Calculated properties

Q: What does GGA-PBEsol give for WMoCSi (space group P3m1)?
A: The a-axis length is 2.962 angstrom, the c is 6.501 angstrom, the crystallographic density D$_x$ is 10.76 g/cm³ and the average nearest-neighbor distance ⟨d$_{NN}$⟩ is 2.277 angstrom.

Q: What does r²SCAN give for MgMnRh$_2$ (space group P4/mmm)?
A: The crystallographic density D$_x$ is 8.29 g/cm³, the formation energy with respect to competing phases is -9 meV/atom, the atomization energy per atom is 4.42 eV per atom and the DOS(E$_F$) is 0.59 per eV per atom.

Task: estimate the HSE result for SrZrSiO5 (space group C2/c).
Answer: calculated band-gap energy 6.13 eV

Q: What does HSE06@PBE give for zinc-blende BP (space group F$\bar{4}$3m) (+2% [111] uniaxial strain)?
A: The calculated band-gap energy is 1.91 eV.
Experiment gives unstrained BP (adamantine, F-43m) a band gap of 2.0 eV (300 K).

Q: What does r²SCAN give for Ca$_3$La(BO$_3$)$_3$ (space group Ama2)?
A: The crystallographic density D$_x$ is 3.54 g/cm³, the formation energy with respect to competing phases is 30 meV/atom and the atomization energy per atom is 6.58 eV per atom.

Q: What does r²SCAN give for Ca$_2$BiVO$_6$ (space group Cmc2$_1$)?
A: The volume is 14.7 Å3/atom.

Q: What does WC give for Cu$_2$IrOsO$_6$ (space group R$\bar{3}$) (remark: doubtful: it includes the strain energy of another functional's geometry)?
A: The E$_f$ is -0.71 eV per atom.

Task: estimate the GGA-PBE result for Pt$_6$Pb$_2$P (space group I4/mmm).
Answer: E$_f$ -0.23 eV per atom